crystal; space group; method; result
SnPt2La; P6_3/mmc; r2SCAN; cell volume V (Z = 2) 177.7 Å³
Pb3RhLa; I4mm; LDA; "cell volume V (10 atoms) 262.6 Å³; volume per atom 26.26 Å³"
Ni2RuGe; Fm-3m; PBE; "cell volume V 200.3 Å³; number of atoms in the cell 16"
Re2Ta3Mg2Na; P4/mmm; r2SCAN; cell volume V (Z = 1) 157.0 Å³
BaSrPb; F-43m; LDA; "cell volume V 527.3 Å³; number of formula units Z 4"
MoV3; Fm-3m; PBEsol; cell volume V (Z = 4) 216.0 Å³
TaHfSi2; Pmmn; PBE; "cell volume V 134.9 Å³; number of atoms in the cell 8"
InAlN2; Cm; PET-MAD-S 1.6 (machine-learned potential); "cell volume V 204.5 Å³; number of formula units Z 4"
baddeleyite (ZrO2); -; PBEsol; "cell volume V 139.8 Å³; number of formula units Z 4; volume per atom 11.65 Å³"
AuAg2Ca3PSb2; Amm2; PET-OMat-S (machine-learned potential); cell volume V (18 atoms) 425.8 Å³
MoZr4; I4/m; PBEsol; cell volume V (10 atoms) 205.9 Å³
CoRu3; P6_3/mmc; vdW-DF-C09; cell volume V (8 atoms) 100.9 Å³
PtNiNb4; P2/m; HSE06; "cell volume V 95.99 Å³; number of formula units Z 1"
TlPd3H; Pm-3m; r2SCAN; "cell volume V 68.50 Å³; number of formula units Z 1"
ThSnPo; I4/mmm; r2SCAN; "cell volume V 375.4 Å³; number of atoms in the cell 12"
SNF; P-42_1c; vdW-DF3-opt1; cell volume V (24 atoms) 341.3 Å³